r2SCAN predicts that AlHS₂ [Pna2₁, orthorhombic] has a cell volume V (16 atoms) of 309.9 Å³ and a volume per atom of 19.37 Å³. PBEsol predicts that SrThCl₆ [R3̄, rhombohedral] has a cell volume V (hexagonal axes, Z = 3) of 770.9 Å³ and a volume per atom of 32.12 Å³. rev-vdW-DF2 predicts that LaBiOSe₂ [P4/nmm, tetragonal] has a cell volume V of 250.6 Å³ and a number of formula units Z of 2. BEEF-vdW gives CrMnSi₂ [P2₁, monoclinic] a cell volume V of 95.68 Å³ and a number of formula units Z of 2. r2SCAN gives Hf₆P₂N [C2/m, monoclinic] a cell volume V of 306.0 Å³ and a number of atoms in the cell of 18. EAM (force field) predicts that palladium [R3̄m, rhombohedral] has a cell volume V (hexagonal axes) of 132.3 Å³ and a number of atoms in the cell of 9. optB88-vdW predicts that Zr₂CN₄ [P3̄m1, trigonal] has a cell volume V of 89.18 Å³ and a number of atoms in the cell of 7. PBEsol gives Co2CuAl4 [I4/mmm] a cell volume V of 186.5 Å³, a number of formula units Z of 2 and a volume per atom of 13.32 Å³. r2SCAN+rVV10 gives Nb₃VCr₂Co₂ [Cmmm, orthorhombic] a cell volume V (Z = 4) of 434.5 Å³. PBEsol+U predicts that AuGaTe₂ [I4̄2d, tetragonal] has a cell volume V of 471.9 Å³ and a number of formula units Z of 4. HSE06 gives Cs₂AuF [Cmcm, orthorhombic] a cell volume V (Z = 4) of 576.2 Å³. PBEsol gives Ag₂Cu₂Al [I4mm, tetragonal] a cell volume V of 141.3 Å³ and a number of formula units Z of 2. r2SCAN+rVV10 predicts that Cs₂K₂OI₂ [I4/mmm, tetragonal] has a cell volume V of 544.6 Å³ and a number of atoms in the cell of 14. PBEsol gives gamma-TiCu a cell volume V of 55.28 Å³ and a number of atoms in the cell of 4. PBE+D3(BJ) predicts that Hf2S3Se [P3m1] has a cell volume V of 270.0 Å³ and a number of formula units Z of 2. r2SCAN gives Pb3BeSSe3 [Cm] a cell volume V of 445.0 Å³, a number of formula units Z of 2 and a volume per atom of 27.81 Å³. PET-OMAD-S (machine-learned potential) predicts that Ir₂GaB₂ [I4/mmm, tetragonal] has a cell volume V (Z = 2) of 112.1 Å³. r2SCAN gives lithium aluminum disulfide [I4̄2d, tetragonal] a cell volume V of 316.8 Å³ and a number of atoms in the cell of 16. r2SCAN+rVV10 predicts that Nd₄NI₃Cl₂ [C2/m, monoclinic] has a cell volume V (20 atoms) of 604.6 Å³. r2SCAN predicts that IrCo₅Ni [I4mm, tetragonal] has a cell volume V (14 atoms) of 159.6 Å³. HSEsol predicts that SrCu2SnSe4 [Ama2] has a cell volume V (Z = 4) of 777.9 Å³. PBEsol predicts that Bi2Te2Se [P21/m] has a cell volume V of 321.8 Å³ and a number of atoms in the cell of 10. PBEsol gives CdInAsS [R3m, rhombohedral] a cell volume V (hexagonal axes, Z = 3) of 318.1 Å³ and a volume per atom of 26.51 Å³. PET-OMAD-S (machine-learned potential) predicts that Li₅PS₄Cl₂ [Amm2, orthorhombic] has a cell volume V (Z = 2) of 433.4 Å³.